First-principles data

r2SCAN+rVV10 predicts that amorphous Zr60La40 oxynitride with 30% N (remark: a learned potential made the glass) has a harmonic heat capacity (500 K) of 0.434 J/(g K) and a harmonic heat capacity (600 K) of 0.446 J/(g K).

r2SCAN+rVV10 gives amorphous In57Ga33Zn10 oxide (remark: a learned potential made the glass) a harmonic heat capacity (500 K) of 0.467 J/(g K) and a harmonic heat capacity (600 K) of 0.481 J/(g K).

DFT (r2SCAN) predicts that amorphous Co37Fe30B28C5 alloy (remark: a learned potential made the glass) has a harmonic heat capacity (500 K) of 0.547 J/(g K) and a harmonic heat capacity (600 K) of 0.560 J/(g K).

r2SCAN+rVV10 predicts that amorphous 49.3In2O3·50.7ZnO (remark: a learned potential made the glass) has a harmonic heat capacity (500 K) of 0.447 J/(g K) and a harmonic heat capacity (600 K) of 0.458 J/(g K).

r2SCAN+rVV10 predicts that amorphous 73Al2O3·27Nb2O5 (remark: a learned potential made the glass) has a harmonic heat capacity (100 K) of 0.203 J/(g K), a harmonic heat capacity (150 K) of 0.343 J/(g K), a harmonic heat capacity (200 K) of 0.463 J/(g K), a harmonic heat capacity (250 K) of 0.560 J/(g K), a harmonic heat capacity (300 K) of 0.636 J/(g K) and a harmonic heat capacity (400 K) of 0.739 J/(g K).

r2SCAN+rVV10 gives amorphous 81.7SnO2·13In2O3·5.3Ga2O3 (remark: a learned potential made the glass) a harmonic heat capacity (500 K) of 0.443 J/(g K) and a harmonic heat capacity (600 K) of 0.458 J/(g K).

DFT (r2SCAN) predicts that amorphous Fe46Co35Hf10Zr9 (remark: a learned potential made the glass; some cells are partly ordered) has a harmonic heat capacity (500 K) of 0.334 J/(g K) and a harmonic heat capacity (600 K) of 0.337 J/(g K).

r2SCAN+rVV10 gives amorphous 61.9Nb2O5·17.1La2O3·11.4Bi2O3·9.5SiO2 (remark: a learned potential made the glass) a harmonic heat capacity (500 K) of 0.478 J/(g K) and a harmonic heat capacity (600 K) of 0.494 J/(g K).